First-principles data

r²SCAN run on Fe2TiSi (space group Fm-3m), temperature: 300 finished: maximum directional lattice thermal conductivity at 300 K from the Boltzmann transport equation with r2SCAN = 78.60 W/(m·K), mean κ_lat at 300 K with no phonon–isotope scattering (r2SCAN phonon BTE) = 99.15 W/(m·K), r2SCAN BTE 4ph share of heat-carrying phonon scattering at T = 300 K = 7.0 %, MFP below which phonons contribute 50% of κ_lat at 300 K (r²SCAN, BTE) = 55.5 nm, lattice thermal conductivity κa at 300 K from r2SCAN BTE calculations = 78.60 W/(m·K), component of the lattice thermal conductivity tensor along b at 300 K (DFT-r2SCAN, BTE) = 78.60 W/(m·K)
r2SCAN+rVV10 run on Na2AgSb (space group Cmcm), temperature: 300 finished: maximum directional lattice thermal conductivity at 300 K from the Boltzmann transport equation with r2SCAN = 1.87 W/(m·K), mean κ_lat at 300 K with no phonon–isotope scattering (r2SCAN phonon BTE) = 1.40 W/(m·K), r2SCAN BTE 4ph share of heat-carrying phonon scattering at T = 300 K = 13.4 %, MFP below which phonons contribute 50% of κ_lat at 300 K (r²SCAN, BTE) = 19.8 nm, lattice thermal conductivity κa at 300 K from r2SCAN BTE calculations = 1.12 W/(m·K), component of the lattice thermal conductivity tensor along b at 300 K (DFT-r2SCAN, BTE) = 1.21 W/(m·K)
r²SCAN run on calcium-ferrite-type CaCo2O4 finished: maximum directional lattice thermal conductivity at 300 K from the Boltzmann transport equation with r2SCAN = 49.51 W/(m·K)